Calculations on the (001) face of NiPt3B2 [C2/m, monoclinic] (PtB-terminated, with Ni beneath) with r²SCAN yield a specific surface energy of 1.92 J/m2.
With PBE0, we obtain for HfZrO4 [Cmmm] (+1% biaxial strain in the (100) plane) a theoretical smallest direct gap of 5.994 eV.
Calculations on Ca2Pt5Be4 [Fmmm, orthorhombic] with r²SCAN yield a resistivity–mean free path product along the worst axis of 52.6 ×10⁻¹⁶ Ω m².
With PBEsol, we obtain for Fr2Ga2Bi2O [C2/m, monoclinic] a lowest Γ-point phonon frequency excluding acoustic modes (imaginary reported as negative) of 37.90 cm⁻¹.
Calculations on Ag2TeI4 [I4/m, tetragonal] with PBEsol yield an incompressibility of 12 GPa.
Calculations on Bi7Ta3O18 [P1, triclinic] with r2SCAN + spin-orbit coupling yield a valence-band spin splitting Δ_v of 9 meV, a valence-band spin-splitting strength α_v of 0.06 eV Å, a SOC-induced conduction-band spin splitting of 21 meV and a spin-splitting coefficient α for conduction electrons of 0.18 eV Å.
With DD-RSH-CAM with spin-orbit coupling, we obtain for Cu2BeSiTe4 [I-4, tetragonal] a theoretical DD-RSH-CAM direct–fundamental gap difference E_g,dir − E_g of 0.39 eV.
With r2SCAN + spin-orbit coupling, we obtain for p-type transport in BaLaAuSeS2 [Cmcm, orthorhombic] a thermoelectric power (TEP) at 300 K with doping of 1e+18 per cubic centimetre of 525 uV/K, a thermoelectric power (TEP) at 300 K with doping of 1e+19 per cubic centimetre of 332 uV/K, a thermoelectric power (TEP) at 300 K with doping of 1e+20 per cubic centimetre of 170 uV/K and a thermoelectric power (TEP) at 300 K with doping of 1e+21 per cubic centimetre of 63 uV/K.
Calculations on NiNb2O6 [P1] with r2SCAN+U yield a magnetic moment of 0.00 μB/atom.
With HSE06, we obtain for hydrogen in an interstitial position next to hydrogen in an interstitial position in sphalerite-type cadmium telluride an E_bind (positive means attraction) for H_i^-1 + H_i^+1 ⇌ (H_i-H_i)^0 of 2.67 eV.
Calculations on CuInTeS [I212121] (at 300 K) with r2SCAN+rVV10 yield a 50% thermal conductivity accumulation frequency at 100 nm grain size of 41 cm⁻¹ and a 90% thermal conductivity accumulation frequency at 100 nm grain size of 81 cm⁻¹.
With r²SCAN, we obtain for ordered W0.25Mo0.75Fe2 [P3m1, trigonal] a W 5d electron count per atom (filled states) of 5.0, an occupied W 5d band center relative to the Fermi level of -2.59 eV, a Mo 4d electron count per atom (filled states) of 5.4, an occupied Mo 4d band center relative to the Fermi level of -2.43 eV, a Fe 3d electron count per atom (filled states) of 6.7 and an occupied Fe 3d band center relative to the Fermi level of -2.81 eV.
With r²SCAN, we obtain for WNiAl [Cmmm, orthorhombic] a formation energy from the elements of -0.14 eV/atom.
Calculations on C4H12Br4CuN2 [C2/c, monoclinic] with r2SCAN+rVV10 yield a N 2p electron count per atom (filled states) of 3.3, a N 2p-band center vs. VBM (occupied states) of -8.03 eV, a H 1s electron count per atom (filled states) of 0.6, a H 1s-band center vs. VBM (occupied states) of -6.27 eV, a Cu 3d electron count per atom (filled states) of 9.4 and a Cu 3d-band center vs. VBM (occupied states) of -1.96 eV.
Calculations on lithium trihydrogen selenite [Pc, monoclinic] with r²SCAN (remark: signs depend on the cell's orientation) yield a piezoelectric strain constant d11 of -3.7 pC/N, a piezoelectric strain constant d12 of 1.4 pC/N, a piezoelectric strain constant d13 of -4.3 pC/N, a piezoelectric strain constant d15 of 6.1 pC/N, a piezoelectric strain constant d24 of -1.8 pC/N and a piezoelectric strain constant d26 of 1.7 pC/N.
Calculations on Sc2GeO5 [C2/c, monoclinic] with r²SCAN yield an elastic constant C44 of 77.7 GPa, an elastic constant C55 of 65.8 GPa, an elastic constant C66 of 41.6 GPa, an elastic constant C15 of 6.1 GPa, an elastic constant C25 of 14.0 GPa and an elastic constant C35 of 5.5 GPa.
Calculations on CuAlZrS4 [Imma, orthorhombic] (at 300 kelvin) with r²SCAN yield a frequency at 50% cumulative lattice thermal conductivity of 44 cm⁻¹ and a frequency at 90% cumulative lattice thermal conductivity of 145 cm⁻¹.
With r2SCAN+rVV10, we obtain for Co3GeTe2 [P63/mmc, hexagonal] an average DOS within approximately ±0.4 eV of the Fermi level of 0.942 states/eV per atom, a spin polarization near E_F of -45.09 % and a maximum atom-resolved spin moment of 0.797 Bohr magnetons.
With r2SCAN+rVV10, we obtain for Ag2IF [Cmce, orthorhombic] a formation energy relative to the convex hull of 29 meV per atom, a cohesive energy of 2.89 eV/atom, a theoretical density of 7.23 g/cm^3 and an E_form (SOC) of -0.716 eV/atom.
Calculations on the XPS Se 3d5/2 signal of Cu2CdSiSe2S2 [C2, monoclinic] with HSE06 yield a binding energy relative to the valence band maximum of 53.23 eV.
With r²SCAN, we obtain for Ag3SnF7 [Cm, monoclinic] (remark: signs depend on the cell's orientation) a r11 (electronic contribution) of 2.31 pm/V, a r51 (electronic contribution) of -1.58 pm/V, a r23 (electronic contribution) of -0.56 pm/V, a r42 (electronic contribution) of -0.56 pm/V, a r21 (electronic contribution) of 0.58 pm/V and a r62 (electronic contribution) of 0.58 pm/V.
With r²SCAN, we obtain for Y9Al3N2 [P-3m1, trigonal] an incompressibility K of 69.7 GPa.
With r²SCAN, we obtain for AuAlCr4S8 [F-43m, cubic] an ω_max of 427 cm⁻¹, a highest Γ-point LO phonon wavenumber of 419 cm⁻¹, a mean phonon frequency of 252 cm⁻¹, a Θ_D from the first moment of the phonon DOS of 483 K, a largest frequency gap in the phonon band structure of 13 cm⁻¹ and a zero-point vibrational energy of 46.8 meV per atom.
With r2SCAN + spin-orbit coupling, we obtain for yttrium oxytungstate [P212121, orthorhombic] a valence-band spin splitting Δ_v of 0.00 meV, a valence-band spin-splitting strength α_v of 0.06 eV Å and a SOC-induced conduction-band spin splitting of 44 meV.